Computed values

We ran DFT-r2SCAN on NiRh₃Ga (Cmcm) and found that its stiffness coefficient c11 is 327 GPa, its stiffness coefficient c12 is 207 GPa, its stiffness coefficient c13 is 154 GPa, its stiffness coefficient c22 is 263 GPa, its stiffness coefficient c23 is 208 GPa and its stiffness coefficient c33 is 330 GPa.
When the (20-1) surface of CuHgInTe3 (Cm) is calculated with DFT-r2SCAN, the surface formation energy is 0.3 J m-2.
We ran r2SCAN+rVV10 on MoO₂Cl₂·H₂O (Pmn2₁) and found that its compression modulus is 25 GPa.
When Sc₃Ag₄ (I4/mmm) is calculated with DFT-r2SCAN, the number of interstitial electrons per formula unit is 0.10.
We ran DFT-r2SCAN on ZrMoRu (I4mm) and found that its basal-plane ρe-ph at 300 K is 26.39 micro-ohm cm, its 300 K lattice-scattering resistivity along c is 44.86 micro-ohm cm, its λe-ph is 0.565 and its electron mean free path at 300 K is 4.860 nm.
We ran r2SCAN+rVV10 on C₁₅H₁₂F₂O₂ (P1̄) and found that its E_above_hull is 246 meV/atom, its E_coh is 5.13 eV/atom and its ρ is 1.47 g/cm³.
When ZnIn₁₄Ga (Cmmm) is calculated with DFT-r2SCAN, the plasma frequency is 8.89 eV, the root-mean-square Fermi velocity is 13.9 ×10⁵ m/s, the electrical resistivity times electron MFP is 9.07 ×10⁻¹⁶ Ω m², the lowest plasma frequency ωp is 8.51 eV, the ωp,max is 9.33 eV and the ρλ product along the best axis is 8.26 ×10⁻¹⁶ Ω m².
We ran r2SCAN+rVV10 on Mo(110) on InTaO4(010) (wolframite structure) (remark: this method failed a lab check: a work of adhesion's change between two substrates) and found that its W_sep is 2.28 J m-2, its effective work of adhesion min(W_sep, 2γ_metal) is 2.28 J m-2 and its wetting angle is 109 degrees.
When a (100)-oriented ScIn₂AlN₄ surface (I4̄) (film thickness 12.0 Å) is calculated with DFT-r2SCAN, the surface formation energy is 3.0 J m-2.
When Al₃As₂Sb (I4̄m2) (under 2 GPa pressure) is calculated with DFT-PBEsol, the lowest zone-center optical phonon frequency (negative if imaginary) is 63.18 cm-1, the directionally averaged lattice thermal conductivity κL at 300 K is 29.85 W m⁻¹ K⁻¹, the κ_lat ⊥ c at 300 K is 33.66 W m⁻¹ K⁻¹ and the lattice thermal conductivity (κxx + κyy + κzz)/3 at 300 K with one isotope per element is 30.19 W m⁻¹ K⁻¹.
We ran DFT-r2SCAN on AgGa5Al6 (C2/m) and found that its 450 nm reflectance is 90 %, its 550 nm reflectance is 90 %, its 633 nm reflectance is 90 % and its 650 nm reflectance is 90 %.
When electrons in Hg5SeS4 (P3m1) is calculated with r2SCAN + SOC (remark: The undoped crystal's own electrons and holes change the coefficient by 10 μV/K or more up to 10¹⁹ per cm³ at 300 K, up to 10¹⁹ at 600 K and up to 10¹⁹ at 900 K, and the second set's often at heavier doping and lower temperature too. Those values hang on the gap, and on giving electrons and holes the same relaxation time. r2SCAN can close a real gap), the thermopower at 900 K for a doping level of 1e+18 cm⁻³ is -82 μV/K, the thermopower at 900 K for a doping level of 1e+19 cm⁻³ is -89 μV/K and the thermopower at 900 K for a doping level of 1e+20 cm⁻³ is -63 μV/K.
When Au(111)/Pt₂Ge(101̄0), lattice match 2 is calculated with r2SCAN+rVV10, the W_sep is 2.46 J m-2, the closest atomic contact across the interface is 2.56 Å and the contact potential difference Φ(Au) − Φ(Pt₂Ge) is 0.215 eV.
When BaSr3Pt8 (R3m) is calculated with DFT-r2SCAN, the compression modulus is 126 GPa.
When VRhPt₂ (Amm2) is calculated with DFT-r2SCAN, the Curie–Weiss temperature is 187 K.
We ran HSEsol on AgCu₉ (P4/mmm) and found that its near-Fermi-level density of states (DOS, window half-width ≈ 0.2 eV) is 0.235 states/eV per atom.